Calculated properties

We ran r2SCAN+rVV10 on amorphous In8Ga5Te87 (remark: a learned potential made the glass) and found that its phonon contribution to the entropy at 300 K is 6.07 k_B per atom and its energy of zero-point motion is 17.1 meV/atom. We ran r2SCAN+rVV10 on a-(Al2O3)0.316(GeO2)0.526(ZrO2)0.158 (remark: a learned potential made the glass) and found that its phonon contribution to the entropy at 300 K is 1.89 k_B per atom and its energy of zero-point motion is 83.4 meV/atom. When a-Al0.95Si0.05O1.053N0.315 is calculated with r2SCAN+rVV10 (remark: a learned potential made the glass), the phonon contribution to the entropy at 300 K is 1.53 k_B per atom and the energy of zero-point motion is 93.0 meV/atom. We ran r²SCAN on Fe44Co37Nb12Si7 amorphous alloy (remark: a learned potential made the glass; some cells are partly ordered) and found that its phonon contribution to the entropy at 300 K is 3.54 k_B per atom and its energy of zero-point motion is 37.3 meV/atom. We ran r2SCAN+rVV10 on a-(Al2O3)0.336(Y2O3)0.264(HfO2)0.4 (remark: a learned potential made the glass) and found that its phonon contribution to the entropy at 300 K is 2.16 k_B per atom and its energy of zero-point motion is 74.2 meV/atom. We ran r2SCAN+rVV10 on a-Al0.94Si0.06O0.966N0.376 (remark: a learned potential made the glass) and found that its phonon contribution to the entropy at 300 K is 1.50 k_B per atom and its energy of zero-point motion is 93.5 meV/atom. We ran r2SCAN+rVV10 on a-(ZrO2)0.81(TiO2)0.19 (remark: a learned potential made the glass) and found that its phonon contribution to the entropy at 300 K is 2.20 k_B per atom and its energy of zero-point motion is 69.7 meV/atom. We ran r2SCAN+rVV10 on a-(ZrO2)0.75(Ta2O5)0.25 (remark: a learned potential made the glass) and found that its phonon contribution to the entropy at 300 K is 2.31 k_B per atom and its energy of zero-point motion is 70.2 meV/atom. We ran r2SCAN+rVV10 on a-(SnO2)0.5(ZnO)0.233(Ga2O3)0.111(ZrO2)0.156 (remark: a learned potential made the glass) and found that its phonon contribution to the entropy at 300 K is 2.41 k_B per atom and its energy of zero-point motion is 67.2 meV/atom. We ran r2SCAN+rVV10 on amorphous Si76B24 oxynitride with 62% N (remark: a learned potential made the glass) and found that its phonon contribution to the entropy at 300 K is 1.27 k_B per atom and its energy of zero-point motion is 116 meV/atom. When a-Si22C78 (at.%, density 2.014 g/cm³) is calculated with r2SCAN+rVV10 (remark: a learned potential made the glass), the phonon contribution to the entropy at 300 K is 1.143 k_B per atom and the energy of zero-point motion is 131 meV/atom. We ran r2SCAN+rVV10 on a-Ge6Te37Se57 (remark: a learned potential made the glass) and found that its phonon contribution to the entropy at 300 K is 5.60 k_B per atom and its energy of zero-point motion is 21.5 meV/atom. We ran r2SCAN+rVV10 on amorphous Si51C21N15H13 at 2.253 g/cm³ (remark: a learned potential made the glass) and found that its phonon contribution to the entropy at 300 K is 1.41 k_B per atom and its energy of zero-point motion is 110 meV/atom. When a-(SiO2)0.55(MgO)0.45 is calculated with r2SCAN+rVV10 (remark: a learned potential made the glass), the phonon contribution to the entropy at 300 K is 1.78 k_B per atom and the energy of zero-point motion is 92.9 meV/atom. We ran r2SCAN+rVV10 on amorphous Si61Y39 oxynitride with 20% N (remark: a learned potential made the glass) and found that its phonon contribution to the entropy at 300 K is 1.94 k_B per atom and its energy of zero-point motion is 89.5 meV/atom. We ran r2SCAN+rVV10 on a-Si0.54Al0.24Y0.22O1.332N0.292 (remark: a learned potential made the glass) and found that its phonon contribution to the entropy at 300 K is 1.78 k_B per atom and its energy of zero-point motion is 93.6 meV/atom.